First-principles data

| Formula | Symmetry | Method | Remark | Result |
|---|---|---|---|---|
| NdFeSi | P4/nmm | DFT (PBEsol) | 4f moments left out | total magnetic moment per formula unit 0.00 μB |
| Mn₃Co₆Ge₂P | P3̄m1, No. 164 | r2SCAN meta-GGA | - | total magnetic moment per formula unit 16.00 μB |
| CeIrIn2 | Cmcm | r2SCAN meta-GGA | - | net magnetic moment 0.00 μB per formula unit |
| Te₂SO₇ | Pmn2₁, No. 31 | r2SCAN+D4 | - | total magnetic moment per formula unit 0.00 Bohr magnetons |
| GeN | P3m1, No. 156 | r2SCAN meta-GGA | - | total spin moment per formula unit 0.00 μB |
| Fe₄Zn₁₃Si₄ | F4̄3m, No. 216 | DFT (PBE) | - | magnetic moment 0.00 μB/formula unit |
| Na₂Co₂PtTe₆ | P3̄1m, No. 162 | r2SCAN meta-GGA | - | total magnetic moment per formula unit 0.00 Bohr magnetons |
| MnIrGe₂ | C2/m, No. 12 | r2SCAN meta-GGA | - | net moment per formula unit 0.00 μB |
| Rb2MnCl4 | I4/mmm | r2SCAN meta-GGA | - | net magnetisation 0.00 μB per formula unit |
| Cr2B3 | Cmcm | r2SCAN meta-GGA | - | total magnetic moment per formula unit 0.00 Bohr magnetons |
| CsPbGdS4 | P21 | r2SCAN+rVV10 | - | total spin moment per formula unit 0.00 μB |
| Ti₆Fe₅Cu | Immm, No. 71 | r2SCAN meta-GGA | - | total spin moment per formula unit 1.58 μB |
| TaMnCu₆ | Fm3̄m, No. 225 | r2SCAN meta-GGA | - | total spin moment 2.31 μB/formula unit |
| LaCu₂Sn₂ | P4/nmm, No. 129 | r2SCAN meta-GGA | - | net magnetisation 0.00 μB per formula unit |
| europium digermanide | P6/mmm, No. 191 | DFT (PBE) | another spin order may be lower | magnetic moment 6.88 μB/formula unit |
| Fe₃Mo | Fm3̄m, No. 225 | DFT (PBEsol) | - | net magnetisation 5.55 μB per formula unit |
| HfNTe | R3̄m, No. 166 | r2SCAN meta-GGA | - | total spin moment per formula unit 0.00 μB |
| ScNi2Si3 | I4/mmm | r2SCAN meta-GGA | the magnetic order is undecided | total spin moment 0.35 μB/formula unit |
| NaSbSe₂ | P6₃/mmc, No. 194 | r2SCAN+rVV10 | - | total magnetic moment 0.00 μB/formula unit |
| Sc₄Mg₃Bi | C2/m, No. 12 | r2SCAN meta-GGA | - | magnetic moment 0.00 μB per formula unit |
| Sr₇CuPd₈F₄₈ | P1̄, No. 2 | r2SCAN meta-GGA | the magnetic order is undecided | total magnetic moment 1.00 μB per formula unit |
| Cs₂BaSc₉Hf₆N₁₈ | P3̄1m, No. 162 | r2SCAN meta-GGA | - | magnetic moment 0.00 μB per formula unit |
| CoMnSe₂ | R3m, No. 160 | r2SCAN meta-GGA | - | total spin moment 0.00 μB per formula unit |
| Bi₂Ni₂S₅ | P6₃/mmc, No. 194 | r2SCAN+rVV10 | - | net magnetisation 0.00 μB per formula unit |
| Th2Te | P63/mmc | r2SCAN meta-GGA | - | total spin moment 0.00 μB per formula unit |
| CoV | Pm-3m | r2SCAN+SOC | - | magnetic moment per formula unit 1.97 μB |
| Fe₂CoNiB₂ | Fmm2, No. 42 | r2SCAN+rVV10 | another spin order may be lower | net magnetic moment 6.25 μB per formula unit |
| Nb5Ge3 | I4/mcm | r2SCAN+D4 | - | magnetic moment 0.00 μB/formula unit |
| TiO(SO4) | Pnma | r2SCAN meta-GGA | - | magnetic moment 0.00 μB per formula unit |
| BaHg2Sn2 | P4/nmm | r2SCAN meta-GGA | - | total spin moment 0.00 μB/formula unit |
| Sc3MoN4 | P2/c | r2SCANh | - | magnetic moment 0.00 μB/formula unit |
| WV₂MoO₁₀ | P4̄, No. 81 | DFT (PBEsol) | doubtful: the k-mesh, or the interpolation on it, may be too coarse; another spin order may be lower | total spin moment per formula unit 1.87 μB |